Compound & Space group & System & Theory & Remark & Heat of formation [eV atom⁻¹] \\
\hline
Mg₂Ni₂PtZn₅ & P4/mbm & - & r2SCAN & - & -0.3 \\
NiCuAl2 & Fm-3m & - & rSCAN & - & -0.5 \\
K4SiCN4 & C2/m & - & r2SCAN & - & -0.4 \\
MnPtTe & R3m & - & r2SCAN & doubtful: it includes the strain energy of another functional's geometry & -0.4 \\
Cs2Li2PuS4 & C2/m & - & r2SCAN+rVV10 & - & -1.7 \\
MgZnGa & Amm2 & - & r2SCAN & - & -0.1 \\
LaY4Cu5 & P4/mmm & - & r2SCAN & - & -0.2 \\
Mg₂Cd₅Se₂Te₅ & R3m & - & LDA & doubtful: it includes the strain energy of another functional's geometry & -0.5 \\
TaWRh₄Ni₂ & Amm2 & superlattice with 3/3 periodicity & PBEsol & - & -0.4 \\
Y₂Co₂Ru & C2/c & - & r2SCAN & - & -0.2 \\
LaPdAu2 & Pmmn & - & r2SCAN & - & -0.7 \\
RhPd₄Pt₄ & I4/mmm & - & r2SCAN & - & 0.0 \\